PtMnF₆ [R3̄], at 600 K; r2SCAN+U; median free path (heat carriers) 9.7 nm; median speed (heat carriers) 2.6 km/s; median lifetime (heat carriers) 3.5 ps
AlPtTeO₆ [P4₂nm]; DFT-r2SCAN; unscreened plasma energy of free electrons 2.17 eV; least unscreened plasma energy over polarisations 1.06 eV; lowest plasmon 19.51 eV; sunlight absorbed by an opaque piece 75 %; daylight through a 10 nm film 88 %; width of hyperbolic range 0.00 eV
Y4SbPS2 [P2/m]; DFT-r2SCAN; calculated band gap 0.00 eV
Pna2₁ zinc silicon nitride (010)/Cmc2₁ Ca₃Ti₂O₇(110) interface; r2SCAN+rVV10 with HSE06 band edges; valence offset (film less substrate) 1.20 eV; conduction offset (film less substrate) 2.05 eV
ZrHf₂N [Cmmm]; DFT-r2SCAN; resistivity at 300 K (a) 35 μΩ cm; resistivity at 300 K (b) 22 μΩ cm; resistivity at 300 K (c) 21 μΩ cm
VMnFeSi [F-43m]; DFT-r2SCAN; volume 10.9 Å³ per atom
NiCoFe₂ [Pmmm]; EAM (force field); volume 11.4 Å³ per atom
Fm3̄m sodium fluoride (100)/R3m molybdenum disulfide (0001) stack; r2SCAN+rVV10; work of separation 0.253 J/m²; shortest distance across 3.09 Å; interface dipole -0.107 eV